First-principles data

According to r2SCAN+rVV10, VNbCu6Te8 in P-42m has a first-order pressure coefficient of the electronic gap of -7.0 meV/GPa, a calculated ∂Eg/∂(ln V) of 0.27 eV and an inverse volume compressibility of 37.8 GPa.

At the r2SCAN+rVV10 level, C10H8N2O7P2Sn3 in P-1 shows a first-order pressure coefficient of the electronic gap of -410 meV/GPa, a calculated ∂Eg/∂(ln V) of 5.60 eV, a calculated V(∂Eg^dir/∂V) of 5.08 eV and an inverse volume compressibility of 13.7 GPa.

According to r2SCAN+rVV10, C13H13CuN3O3 in P21 has a first-order pressure coefficient of the electronic gap of -134 meV/GPa, a calculated ∂Eg/∂(ln V) of 1.64 eV, a calculated V(∂Eg^dir/∂V) of 1.85 eV and an inverse volume compressibility of 12.2 GPa.

At the r2SCAN+rVV10 level, C7H13Cl3HgN2 in Cc shows a first-order pressure coefficient of the electronic gap of -87.8 meV/GPa, a calculated ∂Eg/∂(ln V) of 0.94 eV, a calculated V(∂Eg^dir/∂V) of 1.12 eV and an inverse volume compressibility of 10.7 GPa.

At the r2SCAN+U level, Mn3TeO8 in Cmc21 shows a first-order pressure coefficient of the electronic gap of -1.2 meV/GPa, a calculated ∂Eg/∂(ln V) of 0.14 eV, a calculated V(∂Eg^dir/∂V) of 0.14 eV, a volume dependence of the magnetic moment, ∂ln m/∂ln V of 0.28 and an inverse volume compressibility of 121 GPa.

According to r2SCAN+U, β-sodium ferrite has a first-order pressure coefficient of the electronic gap of 5.2 meV/GPa, a calculated ∂Eg/∂(ln V) of -0.39 eV, a calculated V(∂Eg^dir/∂V) of -0.39 eV, a volume dependence of the magnetic moment, ∂ln m/∂ln V of 0.07 and an inverse volume compressibility of 75.7 GPa.

According to r2SCAN+rVV10, Ba5P4 in Cmce has a first-order pressure coefficient of the electronic gap of -49.2 meV/GPa, a calculated ∂Eg/∂(ln V) of 1.91 eV, a calculated V(∂Eg^dir/∂V) of 1.17 eV and an inverse volume compressibility of 38.8 GPa.

According to r2SCAN+U, CuCrP2O8 in P21/m has a first-order pressure coefficient of the electronic gap of 0.5 meV/GPa, a calculated ∂Eg/∂(ln V) of -0.04 eV, a calculated V(∂Eg^dir/∂V) of -0.13 eV, a volume dependence of the magnetic moment, ∂ln m/∂ln V of -0.22 and an inverse volume compressibility of 78.3 GPa.

According to r2SCAN+rVV10, C14H9BrN2 in P21 has a first-order pressure coefficient of the electronic gap of -98.9 meV/GPa, a calculated ∂Eg/∂(ln V) of 1.28 eV, a calculated V(∂Eg^dir/∂V) of 1.01 eV and an inverse volume compressibility of 12.9 GPa.

At the r²SCAN level, MgBiO3 in R3 shows a first-order pressure coefficient of the electronic gap of 11.6 meV/GPa, a calculated ∂Eg/∂(ln V) of -1.41 eV, a calculated V(∂Eg^dir/∂V) of -3.43 eV and an inverse volume compressibility of 122 GPa.

At the r2SCAN+rVV10 level, Ta4ZnTe4Se4 in F-43m shows a first-order pressure coefficient of the electronic gap of -24.3 meV/GPa, a calculated ∂Eg/∂(ln V) of 1.66 eV, a calculated V(∂Eg^dir/∂V) of 0.61 eV and an inverse volume compressibility of 68.4 GPa.